## V2Co3Si (space group P6_3/mmc, no. 194)
r²SCAN results
largest local spin moment inside an integration sphere: 1.45 Bohr magnetons
altermagnetic stabilisation energy, min E_other − min EAM: -56 meV per magnetic atom

## Ti5Al2 (space group C2/m, no. 12)
r²SCAN results
largest local spin moment inside an integration sphere: 0.64 Bohr magnetons

## TlCrMoF6 (space group C2/c, no. 15)
r²SCAN+U results
largest local spin moment inside an integration sphere: 3.16 Bohr magnetons

## C4H8CuN4O8 (space group C2/c, no. 15)
r²SCAN+rVV10 results
largest local spin moment inside an integration sphere: 0.70 Bohr magnetons
mean spin-splitting energy over the uppermost 1 eV of the occupied bands: 0.012 eV
average spin splitting in the lowest 1 eV of unoccupied states: 0.005 eV
altermagnetic stabilisation energy, min E_other − min EAM: 0.0 meV per magnetic atom

## V12NiSi3 (space group Pmmm)
r²SCAN results
largest local spin moment inside an integration sphere: 0.24 Bohr magnetons

## Eu2Au2Sn5 (space group P21/m)
r²SCAN results
largest local spin moment inside an integration sphere: 6.86 Bohr magnetons

## Cr2RhB2 (space group Immm, no. 71)
r²SCAN results
largest local spin moment inside an integration sphere: 2.35 Bohr magnetons

## HfTi2Sn (space group P4/mmm, no. 123)
r²SCAN results
largest local spin moment inside an integration sphere: 0.83 Bohr magnetons
altermagnetic stabilisation energy, min E_other − min EAM: -57 meV per magnetic atom

## CsTcF5 (space group Pmc2_1, no. 26)
r²SCAN results
largest local spin moment inside an integration sphere: 1.64 Bohr magnetons
mean spin-splitting energy over the uppermost 1 eV of the occupied bands: 0.001 eV
average spin splitting in the lowest 1 eV of unoccupied states: 0.00 eV

## V6O5F19 (space group P1, no. 1)
r²SCAN+U+rVV10 results
largest local spin moment inside an integration sphere: 0.74 Bohr magnetons

## Ra2MnThO6 (space group Fm-3m, no. 225)
r²SCAN+U results
largest local spin moment inside an integration sphere: 2.73 Bohr magnetons

## potassium ferricyanide (space group P2_1/c, no. 14)
r²SCAN results
largest local spin moment inside an integration sphere: 0.88 Bohr magnetons
altermagnetic stabilisation energy, min E_other − min EAM: 0.0 meV per magnetic atom

## MoNiPt4 (space group P2/c, no. 13)
r²SCAN results
largest local spin moment inside an integration sphere: 1.02 Bohr magnetons

## NbMn4Pt (space group F-43m, no. 216)
r²SCAN results
largest local spin moment inside an integration sphere: 2.93 Bohr magnetons
altermagnetic stabilisation energy, min E_other − min EAM: -33 meV per magnetic atom

## C8H11FeO5 (space group P2_1/m, no. 11)
r²SCAN+rVV10 results
largest local spin moment inside an integration sphere: 3.92 Bohr magnetons
mean spin-splitting energy over the uppermost 1 eV of the occupied bands: 0.009 eV
average spin splitting in the lowest 1 eV of unoccupied states: 0.001 eV

## Ti2VO2(PO4)2 (space group P21/c)
r²SCAN+U results
largest local spin moment inside an integration sphere: 2.13 Bohr magnetons
mean spin-splitting energy over the uppermost 1 eV of the occupied bands: 0.003 eV
average spin splitting in the lowest 1 eV of unoccupied states: 0.016 eV
altermagnetic stabilisation energy, min E_other − min EAM: 0.0 meV per magnetic atom